Simulation summary

C<sub>4</sub>H<sub>12</sub>N<sub>2</sub>O<sub>10</sub>P<sub>2</sub>V<sub>2</sub> (space group P2<sub>1</sub>/c, #14)
functional: r²SCAN+U+rVV10
energy above the hull (EAH): 95 meV atom⁻¹
density: 2.41 g/cc